formula & space group & system & functional & remark & result \\
\hline
Pt$_{2}$NaSe$_{3}$ & #186 & - & DFT (r2SCAN) & - & volume 22.9 Å³ per atom \\
VMoF6 & R-3 & - & r2SCAN+U & - & magnetic moment 0.62 Bohr magnetons per atom \\
HgSrSi & #194 & ε_[0001] = +1.6%, uniaxial & DFT-PBEsol & doubtful: the k-mesh, or the interpolation on it, may be too coarse; without LO-TO splitting & highest phonon wavenumber at q = 0 (without LO–TO splitting) 268 1/cm \\
IrAsSe & #29 & - & r2SCAN + spin-orbit coupling & - & S$_{a}$ (undoped, 900 K) -160 uV/K; Seebeck tensor component S$_{bb}$ at 900 K without doping -198 uV/K; intrinsic Seebeck coefficient along the c axis at 900 K -187 uV/K \\
CoMoNb$_{2}$ & #123 & - & DFT (r2SCAN) & - & magnetic moment 0.33 Bohr magnetons per atom \\
Ag2HgGeTeS3 & Cm & - & r2SCAN + spin-orbit coupling & The undoped crystal's own electrons and holes change the coefficient by 10 μV/K or more up to 10¹⁸ per cm³ at 300 K, up to 10¹⁹ at 600 K and up to 10²⁰ at 900 K, and the second set's often at heavier doping and lower temperature too. Those values, of which some even have their sign reversed, hang on the gap, and on giving electrons and holes the same relaxation time. r2SCAN usually makes a gap too narrow. HSE06 gives these bands a gap of 0.80 eV & electrical conductivity per relaxation time σ/τ of the undoped material in its most conductive direction at 300 K 0.014 ×10¹⁸ per Ω m s; electrical conductivity per relaxation time σ/τ of the undoped material in its most conductive direction at 600 K 0.47 ×10¹⁸ per Ω m s; electrical conductivity per relaxation time σ/τ of the undoped material in its most conductive direction at 900 K 1.8 ×10¹⁸ per Ω m s; second-largest eigenvalue of the σ/τ tensor at zero doping and 300 K 0.011 ×10¹⁸ per Ω m s; second-largest eigenvalue of the σ/τ tensor at zero doping and 600 K 0.36 ×10¹⁸ per Ω m s; second-largest eigenvalue of the σ/τ tensor at zero doping and 900 K 1.4 ×10¹⁸ per Ω m s \\
PdSr$_{2}$O$_{4}$ & #65 & - & DFT (LDA) & - & volume 15.9 Å³ per atom \\
Ni$_{3}$MgP$_{2}$ & #12 & - & DFT (r2SCAN) & - & 44 component of the elastic stiffness tensor in Voigt notation 64.8 GPa; 55 component of the elastic stiffness tensor in Voigt notation 80.6 GPa; 66 component of the elastic stiffness tensor in Voigt notation 59.4 GPa; 15 component of the elastic stiffness tensor in Voigt notation 5.0 GPa; 25 component of the elastic stiffness tensor in Voigt notation -0.7 GPa; 35 component of the elastic stiffness tensor in Voigt notation -2.3 GPa \\